Simulation summary

Compound  Space group  System  Method  Remark  Result
Al₄Ir₃Pt  Im3̄m  -  DFT-r2SCAN  -  DOS near E_F (about ±0.2 eV) 0.505 states/eV per atom
LaAg2BiO2Se2  P4mm  -  DFT-r2SCAN  without LO-TO splitting  top zone-centre optical mode 425 cm⁻¹
ordered Hf₀.₂₅Zr₀.₇₅Sb  R3  -  DFT-r2SCAN  -  absorptive part of the interband relative permittivity at 0.5 eV 22; absorptive part of the interband relative permittivity at 0.75 eV 15; absorptive part of the interband relative permittivity at 1 eV 17; absorptive part of the interband relative permittivity at 1.25 eV 19; absorptive part of the interband relative permittivity at 1.5 eV 19; absorptive part of the interband relative permittivity at 2 eV 17
TaMnSi  Pnma  -  DFT-r2SCAN  -  rigidity modulus 131 GPa; E-modulus 326 GPa; Poisson's ratio σ 0.24; calculated density 10.5 g/cm^3; bulk modulus 210 GPa; universal elastic anisotropy index 0.56
SrPd₂(111) grown on tetragonal MoO₂(101)  -  -  r2SCAN+rVV10  -  separation work 2.56 J m-2; shortest nearest-neighbour distance across the interface 2.42 Å
TiMn₂Ba₃O₉  P6₃/mmc  -  r2SCAN+U  -  ΔE_hull 4 meV atom⁻¹; calculated density 6.22 g/cm^3
ordered Sr₀.₅Ca₀.₅AuGa  P3̄m1  -  r2SCAN+D3(BJ)-ATM+SOC  -  DOS near E_F (about ±0.2 eV) 0.517 states/eV per atom
Ag₄BaF₁₂  Im3̄m  -  DFT-r2SCAN  -  elastic stiffness constant C11 146 GPa; elastic stiffness constant C12 45.9 GPa; elastic stiffness constant C44 17.6 GPa
(112̄0) ordered Sn₀.₂Ge₀.₈S₀.₈Te₀.₂ surface  R3m  slab thickness = 7.8 Å  TM  doubtful: it includes the strain energy of another functional's geometry  surface energy per unit area 0.22 J m-2
(010) ZrCa₂Si₄O₁₂ surface  P2₁/m  terminated by half a plane of CaZr, with 2 O beneath, from the bulk band edges  DFT-HSE06  -  surface electron affinity (EA) 0.16 eV
La₂CaS₄  I4̄2d  -  DFT-r2SCAN  -  size of the La NMR quadrupolar coupling C_Q 38.1 MHz; highest zero-field quadrupole resonance frequency of the La nuclei 8.14 MHz; V_zz at the S nucleus -1.73 ×10²¹ V/m²; EFG asymmetry parameter η at the S site 0.58; size of the S NMR quadrupolar coupling C_Q 2.90 MHz; highest zero-field quadrupole resonance frequency of the S nuclei 1.53 MHz
CuRuZrSc  P4mm  -  DFT-r2SCAN  -  ħω_p 4.81 eV; root-mean-square Fermi velocity 4.72 ×10⁵ m/s; ρλ 10.5 ×10⁻¹⁶ Ω m²; min. plasma freq. 4.62 eV; largest principal value of ω_p 5.18 eV; product of resistivity and electron mean free path along the most favourable axis 9.36 ×10⁻¹⁶ Ω m²
PuIn₂LiI₆  R3  -  r2SCAN+U  -  nearest-neighbour bond length d(Li–I) 2.97 Å; nearest-neighbour bond length d(Pu–I) 3.09 Å; nearest-neighbour bond length d(In–I) 3.45 Å
SnMgSeTe  P63mc  -  r2SCAN+rVV10  -  lowest zone-center optical phonon frequency (negative if imaginary) 18.06 cm⁻¹
LiSrSbS3  P21/c  -  DFT-r2SCAN  -  mass-specific isochoric heat capacity at 298 K 0.444 J/g·K
Rb2AgAuTe2  P-6m2  -  DFT-PBEsol  without LO-TO splitting  top zone-centre optical mode 149 cm⁻¹